compound, symmetry, case, functional, remark, result
Li6Ho(BO3)3, P2_1/c, "Li vacancy, site 4e at 0.43 0.0 0.32, in the growth that favours it most", r²SCAN with HSE06 band edges, further charges may be stable, energy of formation for net charge 0 with the electron chemical potential at the VBM 1.20 eV; energy of formation for net charge -1 with the electron chemical potential at the VBM 2.81 eV
monoclinic HfO2, P21/c, "interstitial H, in the growth that favours it most", r²SCAN with HSE06 band edges, -, energy of formation for net charge +1 with the electron chemical potential at the VBM -1.74 eV; energy of formation for net charge -1 with the electron chemical potential at the VBM 6.03 eV
SrCa8As6, R-3, "interstitial Ca, in the growth that favours it most", r²SCAN+rVV10 with HSE06 band edges, further charges may be stable, energy of formation for net charge +2 with the electron chemical potential at the VBM -1.30 eV; energy of formation for net charge +1 with the electron chemical potential at the VBM 0.51 eV; energy of formation for net charge 0 with the electron chemical potential at the VBM 2.50 eV
As2SO6, P2_12_12, "Sn on the As site, in the growth that favours it most", r²SCAN+rVV10 with HSE06 band edges, -, energy of formation for net charge +1 with the electron chemical potential at the VBM 0.38 eV; energy of formation for net charge 0 with the electron chemical potential at the VBM 1.85 eV; energy of formation for net charge -1 with the electron chemical potential at the VBM 3.71 eV
Rb2Te3, Pnma, "I on the Te site, site 4c at 0.24 0.25 0.78, in the growth that favours it most", r²SCAN+rVV10 with HSE06 band edges, -, energy of formation for net charge +1 with the electron chemical potential at the VBM 0.22 eV; energy of formation for net charge -1 with the electron chemical potential at the VBM 1.68 eV
Zr2ON2, P1, "O antisite on the N site, site 1a at 0.49 0.8 0.52, in the growth that favours it most", r²SCAN with HSE06 band edges, -, energy of formation for net charge +1 with the electron chemical potential at the VBM -2.26 eV
La4Zr3O12, P1, "F on the O site, site 1a at 0.66 0.49 0.18, in the growth that favours it most", r²SCAN with HSE06 band edges, -, energy of formation for net charge +1 with the electron chemical potential at the VBM -3.92 eV; energy of formation for net charge 0 with the electron chemical potential at the VBM 0.60 eV; energy of formation for net charge -1 with the electron chemical potential at the VBM 5.92 eV
CaCu2O4, I4_1/a, "interstitial Cu, in equilibrium with the phases into which the crystal would decompose", r²SCAN with HSE06 band edges, -, energy of formation for net charge +3 with the electron chemical potential at the VBM -0.33 eV; energy of formation for net charge +2 with the electron chemical potential at the VBM -0.29 eV; energy of formation for net charge +1 with the electron chemical potential at the VBM 1.02 eV; energy of formation for net charge 0 with the electron chemical potential at the VBM 3.14 eV
BaYAgSe3, Cmcm, "Ba antisite on the Ag site, in the growth that favours it most", r²SCAN+rVV10 with HSE06 band edges, -, energy of formation for net charge +1 with the electron chemical potential at the VBM 3.30 eV; energy of formation for net charge 0 with the electron chemical potential at the VBM 5.34 eV
Ga2Al2As2O9, Pbam, "Ga antisite on the Al site, in the growth that favours it most", r²SCAN with HSE06 band edges, further charges may be stable, energy of formation for net charge 0 with the electron chemical potential at the VBM 0.24 eV
MgCd2ZnO4, Imma, "Ho on Cd's site, site 4d at 0.25 0.25 0.75, in the growth that favours it most", r²SCAN with HSE06 band edges, further charges may be stable, energy of formation for net charge +1 with the electron chemical potential at the VBM -1.70 eV; energy of formation for net charge 0 with the electron chemical potential at the VBM 0.21 eV
KAgO, I4/mmm, "Sr on the Ag site, in the growth that favours it most", r²SCAN with HSE06 band edges, further charges may be stable, energy of formation for net charge +1 with the electron chemical potential at the VBM 0.72 eV
Cs2CdSn3Se8, P2_12_12_1, "Cd vacancy, in the growth that favours it most", r²SCAN+rVV10 with HSE06 band edges, further charges may be stable, energy of formation for net charge +2 with the electron chemical potential at the VBM 0.15 eV; energy of formation for net charge +1 with the electron chemical potential at the VBM 0.56 eV; energy of formation for net charge 0 with the electron chemical potential at the VBM 1.04 eV; energy of formation for net charge -1 with the electron chemical potential at the VBM 2.69 eV; energy of formation for net charge -2 with the electron chemical potential at the VBM 4.19 eV
inverse spinel magnesium orthostannate, Imma, "Nd on the Mg site, site 4e at 0 0.25 0.64, in the growth that favours it most", r²SCAN with HSE06 band edges, -, energy of formation for net charge +1 with the electron chemical potential at the VBM -1.73 eV; energy of formation for net charge 0 with the electron chemical potential at the VBM 2.68 eV
beta-gallium(II) sulfide, P6_3/mmc, "Se on the S site, in the growth that favours it most", r²SCAN+rVV10 with HSE06 band edges, -, energy of formation for net charge 0 with the electron chemical potential at the VBM 0.04 eV
Mg6CdZnO8, P4/mmm, "F on the O site, site 2e at 0 0.5 0.5, in the growth that favours it most", r²SCAN with HSE06 band edges, further charges may be stable, energy of formation for net charge +1 with the electron chemical potential at the VBM -0.54 eV; energy of formation for net charge 0 with the electron chemical potential at the VBM 2.41 eV